DFT results

At the r²SCAN level, hexagonal Cu2TaZr [P-6m2, #187] shows a ρ0 × λ (∥ c) of 20.44 10⁻¹⁶ Ω m². At the PBEsol level, trigonal Sn2CuAg [P3m1, #156] shows a ρ0 × λ (∥ c) of 8.034 10⁻¹⁶ Ω m². According to PBEsol, tetragonal Ta2Si [I4/mcm, #140] (pressure: 4 GPa) has a ρ0 × λ (∥ c) of 15.68 10⁻¹⁶ Ω m². At the r²SCAN level, TiZr2N3 [I4/mmm] shows a ρ0 × λ (∥ c) of 16.53 10⁻¹⁶ Ω m². At the PBEsol level, hexagonal In3Ag [P-6m2, #187] shows a ρ0 × λ (∥ c) of 9.001 10⁻¹⁶ Ω m². According to PBEsol, NaAlSi [P4/nmm] (+1% biaxial strain in the (001) plane) (remark: doubtful) has a ρ0 × λ (∥ c) of 542.0 10⁻¹⁶ Ω m². According to r²SCAN, tetragonal MoWGe [I-4m2, #119] has a ρ0 × λ (∥ c) of 8.830 10⁻¹⁶ Ω m². At the r²SCAN level, alpha-Zr shows a ρ0 × λ (∥ c) of 11.77 10⁻¹⁶ Ω m². At the r²SCAN level, hexagonal WC [P-6m2, #187] shows a ρ0 × λ (∥ c) of 32.04 10⁻¹⁶ Ω m². According to r²SCAN, hexagonal Nb2TiCN2 [P-6m2, #187] has a ρ0 × λ (∥ c) of 12.21 10⁻¹⁶ Ω m², a Poisson's ratio from the Hill-averaged bulk and shear moduli of 0.269, a polycrystalline longitudinal sound velocity of 8.439 km/s, a vt (polycrystal) of 4.745 km/s and a Debye temperature from elastic constants of 712.9 K. According to r²SCAN, tetragonal NiRu [P4/mmm, #123] has a ρ0 × λ (∥ c) of 4.476 10⁻¹⁶ Ω m². At the r²SCAN level, CuPt [P-6m2] shows a ρ0 × λ (∥ c) of 13.46 10⁻¹⁶ Ω m². According to PBEsol, hexagonal AlTi [P-6m2, #187] ((3+3) SL) has a ρ0 × λ (∥ c) of 12.50 10⁻¹⁶ Ω m². At the r²SCAN level, tetragonal TiNbHfN3 [I4mm, #107] (same cell size and shape as HfZrTiN3) shows a ρ0 × λ (∥ c) of 82.21 10⁻¹⁶ Ω m². At the r²SCAN level, AlB2-type ZrB2 shows a ρ0 × λ (∥ c) of 24.00 10⁻¹⁶ Ω m². According to r²SCAN, tetragonal Ru2LaSi2 [I4/mmm, #139] has a ρ0 × λ (∥ c) of 10.30 10⁻¹⁶ Ω m². At the PBEsol level, nickeline (NiAs) [P63/mmc] (at 10 GPa) shows a ρ0 × λ (∥ c) of 7.539 10⁻¹⁶ Ω m². According to r²SCAN, tetragonal Ni2LuB2C [I4/mmm, #139] has a ρ0 × λ (∥ c) of 9.690 10⁻¹⁶ Ω m². According to PBEsol, WMoGeSi3 [P4mm] has a ρ0 × λ (∥ c) of 39.64 10⁻¹⁶ Ω m². According to PBEsol, kotulskite (PdTe) [P63/mmc] has a ρ0 × λ (∥ c) of 6.753 10⁻¹⁶ Ω m². At the PBEsol level, L12 Cu3Pd (+0.8% (001) biaxial strain) shows a ρ0 × λ (∥ c) of 7.979 10⁻¹⁶ Ω m², a ΔE vs. the undeformed cell of 0.790 meV/atom and a mean biaxial stress (tension positive) of 1.258 GPa. According to r²SCAN, YLi2B2C [I4/mmm] has a ρ0 × λ (∥ c) of 32.40 10⁻¹⁶ Ω m². According to optB88-vdW, hcp Re [P6_3/mmc, #194] has a ρ0 × λ (∥ c) of 4.495 10⁻¹⁶ Ω m². At the PBEsol level, hexagonal LaGeSi [P6_3/mmc, #194] shows a ρ0 × λ (∥ c) of 12.42 10⁻¹⁶ Ω m².